DFT results

DFT (r2SCAN) predicts that Ag<sub>2</sub>CdSiSTe<sub>3</sub> in Cm has a cell volume (Z = 2) of 463.1 Å³ and a volume per atom of 28.94 Å³.

DFT (r2SCAN) gives YNiCu<sub>4</sub> in P-6m2 a conventional cell volume (6 atoms) of 85.14 Å³.